Computed values

r2SCAN+U gives Sr2MnPtO6 (I4/m) a nearest neighbours (Mn–O) of 1.91 Å, a nearest neighbours (Pt–O) of 2.00 Å and a nearest neighbours (Sr–O) of 2.53 Å.

r2SCAN+rVV10 gives Y6BiAs2Te3 (C2/m) a nearest neighbours (Y–As) of 2.83 Å, a nearest neighbours (Y–Bi) of 3.04 Å and a nearest neighbours (Y–Te) of 3.04 Å.

r2SCAN+U gives Fe5Ti3O12 (P1) a nearest neighbours (Ti–O) of 1.83 Å and a nearest neighbours (Fe–O) of 1.92 Å.

DFT (r2SCAN) predicts that Ti10CuSn7 (P-31m) has a nearest neighbours (Ti–Cu) of 2.63 Å, a nearest neighbours (Ti–Sn) of 2.70 Å and a nearest neighbours (Ti–Ti) of 2.80 Å.

DFT (r2SCAN) predicts that Y4Zr3O12 (P-1) has a nearest neighbours (Zr–O) of 2.06 Å and a nearest neighbours (Y–O) of 2.18 Å.

DFT (r2SCAN) gives Ta2V3Ru (R-3m) a nearest neighbours (V–Ru) of 2.51 Å and a nearest neighbours (Ta–V) of 2.93 Å.

r2SCAN+U+rVV10 gives Rb3AgMn2Br9 (P-3m1) a nearest neighbours (Mn–Br) of 2.59 Å, a nearest neighbours (Ag–Br) of 2.72 Å and a nearest neighbours (Rb–Br) of 3.74 Å.

DFT (r2SCAN) predicts that Ag5Au12Al2 (Immm) has a nearest neighbours (Au–Al) of 2.63 Å, a nearest neighbours (Ag–Au) of 2.76 Å and a nearest neighbours (Au–Au) of 2.86 Å.

DFT (r2SCAN) gives MgPtSi (Pnma) a nearest neighbours (Pt–Si) of 2.41 Å and a nearest neighbours (Mg–Si) of 2.80 Å.

r2SCAN+rVV10 gives AgCu2ThCl8 (P-1) a nearest neighbours (Cu–Cl) of 2.24 Å, a nearest neighbours (Ag–Cl) of 2.65 Å and a nearest neighbours (Th–Cl) of 2.66 Å.

DFT (r2SCAN) gives FeRhIrPd (P4mm) a nearest neighbours (Fe–Ir) of 2.59 Å, a nearest neighbours (Fe–Pd) of 2.66 Å and a nearest neighbours (Rh–Ir) of 2.69 Å.

DFT (r2SCAN) gives MgTaPd2 (P4/mmm) a nearest neighbours (Mg–Pd) of 2.76 Å and a nearest neighbours (Ta–Pd) of 2.81 Å.

DFT (r2SCAN) predicts that Fe3RhIr3 (P6_3/m) has a nearest neighbours (Fe–Ir) of 2.58 Å and a nearest neighbours (Rh–Ir) of 2.66 Å.

DFT (r2SCAN) gives Gd4PtCd (F-43m) a nearest neighbours (Gd–Pt) of 2.87 Å, a nearest neighbours (Cd–Cd) of 3.13 Å and a nearest neighbours (Gd–Cd) of 3.33 Å.

DFT (r2SCAN) predicts that Hf2ZrPd4As4 (Pm) has a nearest neighbours (Pd–As) of 2.46 Å, a nearest neighbours (Zr–As) of 2.65 Å and a nearest neighbours (Hf–As) of 2.74 Å.

DFT (r2SCAN) predicts that Sm2Fe17N3 (R-3m) has a nearest neighbours (Fe–N) of 1.90 Å, a nearest neighbours (Fe–Fe) of 2.40 Å and a nearest neighbours (Sm–N) of 2.53 Å.

DFT (r2SCAN) gives Ta2MnPd9 (P4/mmm) a nearest neighbours (Ta–Pd) of 2.68 Å, a nearest neighbours (Pd–Pd) of 2.75 Å and a nearest neighbours (Mn–Pd) of 2.78 Å.

DFT (r2SCAN) predicts that Y7Mg (Fm-3m) has a nearest neighbours (Y–Mg) of 3.57 Å and a nearest neighbours (Y–Y) of 3.57 Å.

r2SCAN+rVV10 predicts that Bi3SnS6 (P2_1/m) has a nearest neighbours (Sn–S) of 2.57 Å and a nearest neighbours (Bi–S) of 2.62 Å.

DFT (r2SCAN) predicts that ZnIn4Sn (P2_1/c) has a nearest neighbours (Zn–Zn) of 2.61 Å, a nearest neighbours (Zn–In) of 2.83 Å, a nearest neighbours (In–In) of 2.99 Å and a nearest neighbours (In–Sn) of 2.99 Å.

r2SCAN+rVV10 gives Cd3BeSe4 (P-43m) a nearest neighbours (Be–Se) of 2.27 Å and a nearest neighbours (Cd–Se) of 2.64 Å.

r2SCAN+rVV10 predicts that full-Heusler Na2TlSb has a nearest neighbours (Na–Sb) of 3.24 Å and a nearest neighbours (Na–Tl) of 3.24 Å.

DFT (r2SCAN) gives Sr2PdPt3Ge4 (P-4m2) a nearest neighbours (Pt–Ge) of 2.53 Å, a nearest neighbours (Pd–Ge) of 2.54 Å and a nearest neighbours (Sr–Ge) of 3.32 Å.

DFT (r2SCAN) predicts that Mg2Cu2Ga (Immm) has a nearest neighbours (Cu–Cu) of 2.42 Å, a nearest neighbours (Cu–Ga) of 2.43 Å and a nearest neighbours (Mg–Cu) of 2.73 Å.